formula	symmetry	system	method	longitudinal modulus M passed to AMSET [GPa]
Pt3Ce3Sb4	I-43d, no. 220	-	strained cells' stresses (r²SCAN+rVV10)	177
LiBa6ScTe4S6	P-3	temperature: 600, bands: hse06, carriers: electrons, doping: 19	strained cells' stresses (r²SCAN+rVV10)	52